Simulation summary

Sc2FeRh5 [Pbam]; r2SCAN; unit cell volume: 236.5 Å³; number of formula units Z: 2; volume per atom: 14.78 Å³
HfWTi2Si4 [Pm]; HSE06; cell volume V: 119.2 Å³; number of formula units Z: 1
Cd2TeO5 [C2/c]; r2SCAN; volume of the unit cell (Z = 4): 410.9 Å³; volume per atom: 12.84 Å³
Zn4TeO3 [P-43m]; PBE; cell volume V (Z = 1): 126.5 Å³; volume per atom: 15.81 Å³
Ra2BiNbO6 [R-3]; r2SCAN; cell volume (hexagonal axes, 30 atoms): 489.6 Å³; volume per atom: 16.32 Å³
Na3ScO2(N3)2 [C2/m]; r2SCAN; conventional cell volume: 579.8 Å³; number of formula units Z: 4
Li2GaGeO3N [Ama2]; HSE06; conventional cell volume: 358.1 Å³; number of formula units Z: 4
ScIn3Bi2O4 [Amm2]; PBEsol; unit cell volume: 369.7 Å³; number of atoms in the cell: 20
TiNbMoSi6 [P2]; MACE-MPA-0 (machine-learned potential); unit cell volume (Z = 1): 126.7 Å³; volume per atom: 14.08 Å³
Zr2Co2NiPd [C2/m]; HISS; volume of the conventional unit cell: 172.7 Å³; number of formula units Z: 2
Li4MgGa2SnO8 [C2/m]; r2SCAN; volume of the conventional unit cell (Z = 2): 297.0 Å³
HfWC2 [R-3m]; SevenNet-l3i5 (machine-learned potential); conventional cell volume (hexagonal axes, 12 atoms): 136.7 Å³; volume per atom: 11.39 Å³
L12 YAl3 [Pm-3m]; LDA; volume of the conventional unit cell: 73.54 Å³; number of formula units Z: 1; volume per atom: 18.39 Å³
VGe [P213]; r²SCAN-L; unit-cell volume (Z = 4): 114.7 Å³; volume per atom: 14.34 Å³
MgHg3Te4 [P-43m]; LDA; volume of the unit cell: 270.0 Å³; number of formula units Z: 1
Y3BiO4Se2 [Amm2]; HSE06; cell volume: 354.1 Å³; number of atoms in the cell: 20; volume per atom: 17.70 Å³
Cd4SSe2Te [Amm2]; r2SCAN; conventional cell volume (16 atoms): 472.1 Å³; volume per atom: 29.51 Å³
BaCuSnSe3 [P2_1/m]; r²SCAN+rVV10; conventional cell volume (Z = 2): 318.4 Å³; volume per atom: 26.53 Å³
Cu2ZnSnTe2Se2 [C2]; r²SCAN+rVV10; volume of the unit cell (Z = 2): 406.9 Å³
Bi2Fe4O9 [P21/c]; PBE+U; unit-cell volume (30 atoms): 426.9 Å³
barium oxide [P6_3/m]; r2SCAN; cell volume V: 383.5 Å³; number of atoms in the cell: 12
RbAlS2 [C2/c]; HSE06; cell volume V: 467.7 Å³; number of atoms in the cell: 16
Ba2La2CuO3N2 [Immm]; r2SCAN; unit-cell volume: 349.2 Å³; number of atoms in the cell: 20
magnesium aluminate [R3m]; MACE-MPA-0 (machine-learned potential); unit cell volume (hexagonal axes): 405.9 Å³; number of atoms in the cell: 42; volume per atom: 9.664 Å³
Mg2SiO4 [Fd-3m]; r2SCAN; volume of the conventional unit cell (56 atoms): 522.0 Å³
BaSrPb2O6 [Cmmm]; PBE; unit cell volume: 318.3 Å³; number of formula units Z: 2; volume per atom: 15.92 Å³
In2TeS [Fmmm]; r2SCAN; conventional cell volume (32 atoms): 965.5 Å³; volume per atom: 30.17 Å³
MgIrGa [I4mm]; HSE06; conventional cell volume: 90.42 Å³; number of formula units Z: 2; volume per atom: 15.07 Å³
Cs3Sr2CaCl9 [P-3m1]; r²SCAN+rVV10; unit-cell volume: 508.6 Å³; number of atoms in the cell: 15
Ta5Cr3Al2C6 [P3m1]; PBE; unit cell volume (Z = 1): 191.7 Å³
AlGa4N4P [Cm]; r2SCAN; unit cell volume: 252.4 Å³; number of atoms in the cell: 20
TiNb2Ga [P42/mmc]; HSEsol; cell volume V (8 atoms): 130.6 Å³; volume per atom: 16.33 Å³